DFT results

compound	case	method	remark	result
O0.6667Ti0.3333 glass	titanium-site gallium	HSE06	this method missed its lab check; a learned potential made the glass; only 3 of 6 sites gave a value	std. dev. over sites, vertical level vs. VBM, 0 → -1 0.22 eV
O0.6667Zr0.3333 glass	oxygen-site nitrogen	HSE06	this method missed its lab check; a learned potential made the glass	std. dev. over sites, vertical level vs. VBM, 0 → +1 0.18 eV; std. dev. over sites, vertical level vs. VBM, 0 → -1 0.47 eV; std. dev. over sites, vertical level vs. VBM, -1 → 0 0.40 eV
amorphous Ga2O3	Au on Ga's site	HSE06	this method missed its lab check; a learned potential made the glass; often inside a band	std. dev. over sites, vertical level vs. VBM, 0 → +1 0.17 eV; std. dev. over sites, vertical level vs. VBM, 0 → -1 0.27 eV; std. dev. over sites, vertical level vs. VBM, -1 → -2 0.32 eV
O0.6667Si0.3333 glass	silicon-site rhodium	HSE06	this method missed its lab check; a learned potential made the glass; HSE06 spreads holes too much in silica	std. dev. over sites, vertical level vs. VBM, +1 → 0 0.47 eV; std. dev. over sites, vertical level vs. VBM, 0 → +1 0.24 eV; std. dev. over sites, vertical level vs. VBM, 0 → -1 0.34 eV; std. dev. over sites, vertical level vs. VBM, -1 → 0 0.17 eV; std. dev. over sites, vertical level vs. VBM, -1 → -2 0.23 eV; std. dev. over sites, vertical level vs. VBM, -2 → -1 0.41 eV
O0.6La0.2Al0.2 glass	electrons trapped by the film itself	HSE06	this method missed its lab check; a learned potential made the glass	std. dev. over sites, vertical level vs. VBM, -1 → 0 0.15 eV; std. dev. over sites, vertical level vs. VBM, -2 → -1 0.66 eV
amorphous Y2O3	Pd on Y's site	HSE06	this method missed its lab check; a learned potential made the glass; only 3 of 6 sites gave a value	std. dev. over sites, vertical level vs. VBM, 0 → +1 0.45 eV
O0.6667Zr0.1667Si0.1667 glass	silicon-site iron	HSE06	this method missed its lab check; a learned potential made the glass	std. dev. over sites, vertical level vs. VBM, 0 → -1 0.29 eV; std. dev. over sites, vertical level vs. VBM, -1 → 0 0.14 eV; std. dev. over sites, vertical level vs. VBM, -1 → -2 0.14 eV; std. dev. over sites, vertical level vs. VBM, -2 → -1 0.36 eV
O0.5714Al0.2857Mg0.1429 glass	aluminum-site silicon	HSE06	this method missed its lab check; a learned potential made the glass; only 2 of 6 sites gave a value	std. dev. over sites, vertical level vs. VBM, 0 → +1 0.45 eV